Ca5S4Se (space group I4/mmm) was studied in GGA-PBEsol, where its unit cell volume equals 460.2 Å³ and its number of formula units Z equals 2.
Within r²SCAN, VTi4N5 (space group I4/m) is found to have a volume of the conventional unit cell (Z = 2) of 188.2 Å³ and a volume per atom of 9.410 Å³.
Mg2TiAl (space group P4/mmm) was studied in r²SCAN, where its unit cell volume equals 73.12 Å³, its number of atoms in the cell equals 4 and its volume per atom equals 18.28 Å³.
Within r2SCAN+U, Al3FeO6 (space group R-3) is found to have a volume of the unit cell (hexagonal axes, Z = 6) of 536.4 Å³.
Within LDA, ordered Na3InAs1.5P0.5 (space group Cm) is found to have a cell volume V (24 atoms) of 573.0 Å³.
Within r2SCAN+rVV10, GaAuSe2 (space group I-42d) is found to have a unit-cell volume (Z = 4) of 386.6 Å³.
Within OFR2, NaLiAuF6 (space group P-31c) is found to have a unit cell volume of 229.7 Å³ and a number of atoms in the cell of 18.
Cu4PdCa (space group P-6m2) was studied in r²SCAN, where its unit cell volume (6 atoms) equals 91.92 Å³.
Pt2CsSe3 (space group R-3m) was studied in GGA-PBE, where its volume of the unit cell (hexagonal axes, Z = 6) equals 1079 Å³ and its volume per atom equals 29.96 Å³.
Within GFN1-xTB (tight binding), AlGaAsP (space group Pm) is found to have a cell volume of 177.6 Å³, a number of formula units Z of 2 and a volume per atom of 22.20 Å³.
Within HISS+SOC, InHg2AgSe2S2 (space group Cm) is found to have a unit cell volume (Z = 2) of 422.9 Å³.
Ba3Ag2AuSb3 (space group Cmcm) was studied in GGA-PBE, where its conventional cell volume (Z = 4) equals 1155 Å³ and its volume per atom equals 32.09 Å³.
Within r²SCAN, CuSi2P3 (space group Cm) is found to have a unit-cell volume (Z = 2) of 214.2 Å³ and a volume per atom of 17.85 Å³.
Within PET-OMat-S (machine-learned potential), MnUBa2O6 (space group Fm-3m) is found to have a unit-cell volume of 627.7 Å³ and a number of atoms in the cell of 40.
Pb3CdS3Se (space group R3m) was studied in HSE06, where its unit-cell volume (hexagonal axes, Z = 3) equals 798.8 Å³.
Zn3Ni (space group I4/mmm) was studied in GGA-PBEsol, where its unit-cell volume (Z = 2) equals 99.77 Å³.
Within optB86b-vdW, Al5Ag3 (space group P-6m2) is found to have a cell volume of 133.1 Å³ and a number of atoms in the cell of 8.
Within r2SCAN+rVV10, Sn3GeS6Se2 (space group P3m1) is found to have a conventional cell volume of 277.7 Å³ and a number of formula units Z of 1.
Bi6WO12 (space group R-3) was studied in GGA-PBEsol, where its unit-cell volume (hexagonal axes) equals 857.6 Å³, its number of formula units Z equals 3 and its volume per atom equals 15.04 Å³.
Within GGA-PBEsol, PdZnIr2La2 (space group C2/m) is found to have a unit cell volume of 224.0 Å³, a number of atoms in the cell of 12 and a volume per atom of 18.66 Å³.
MoW2Si6 (space group Fmmm) was studied in GGA-PBE, where its unit cell volume equals 491.3 Å³ and its number of formula units Z equals 4.
TbAl3 (space group R-3m) was studied in r²SCAN, where its unit-cell volume (hexagonal axes) equals 697.7 Å³ and its number of formula units Z equals 9.
Within PBEsol+U+D3(BJ)-ATM, antiferrodistortive strontium titanium trioxide is found to have a volume of the conventional unit cell (Z = 4) of 232.9 Å³ and a volume per atom of 11.65 Å³.
Within r²SCAN, Au3Ca2Si (space group Pmm2) is found to have a unit cell volume (Z = 1) of 130.8 Å³.
orthorhombic perovskite thulium nickelate was studied in r²SCAN, where its cell volume equals 203.8 Å³ and its number of formula units Z equals 4.
Within PET-OMat-S+D3(BJ) (machine-learned potential), InB3N4 (space group Imm2) is found to have a unit cell volume of 185.5 Å³ and a number of atoms in the cell of 16.
AlCo3Mn4 (space group Amm2) was studied in r²SCAN, where its volume of the unit cell (16 atoms) equals 194.9 Å³.
NbTaN2 (space group P-6m2) was studied in PET-OMat-S (machine-learned potential), where its volume of the conventional unit cell equals 43.35 Å³, its number of formula units Z equals 1 and its volume per atom equals 10.84 Å³.
Within LDA, L12 Ni3Sn (space group Pm-3m) is found to have a unit cell volume of 48.43 Å³ and a number of atoms in the cell of 4.
Within optB88-vdW, HgGeCl6 (space group R-3) is found to have a conventional cell volume (hexagonal axes) of 572.2 Å³ and a number of atoms in the cell of 24.
LuAl3O6 (space group C2/c) was studied in r²SCAN, where its cell volume V equals 419.2 Å³, its number of formula units Z equals 4 and its volume per atom equals 10.48 Å³.
double perovskite NbEuBa2O6 (space group Fm-3m) was studied in r²SCAN, where its volume of the conventional unit cell equals 622.4 Å³ and its number of formula units Z equals 4.